Computed values

CrRe2Se4 [P1, no. 1] | r²SCAN | nearest-neighbour bond length d(Cr–Se): 2.44 Å | nearest-neighbour bond length d(Re–Se): 2.46 Å